## In₄BiSb₃S₄ (#1)
r2SCAN+D3(BJ) results
cell volume (Z = 1): 356.6 Å³
volume per atom: 29.72 Å³

## PdSbSe3 (P21/m)
r2SCAN+rVV10 results
unit cell volume: 231.4 Å³
number of atoms in the cell: 10

## Er₂Ir₃Ga (#166)
r²SCAN results
unit-cell volume (hexagonal axes, 18 atoms): 315.6 Å³

## GeSn₅N₈ (#6)
SevenNet-0 (machine-learned potential) results
cell volume: 232.2 Å³
number of formula units Z: 1
volume per atom: 16.59 Å³